According to rSCAN, GaAlN2 [P3m1] has an effective mass of electrons of 0.25 m0.